First-principles data

Task: estimate the SOGGA result for Mn₂Fe₁₀CoNi (Amm2, no. 38) (remark: doubtful; another spin order may be lower).
Answer: total moment μ_tot 19.12 μB per formula unit

Task: estimate the PBEsol result for LiGaVS4 (Imma) (remark: another spin order may be lower).
Answer: total spin moment 0.98 μB per formula unit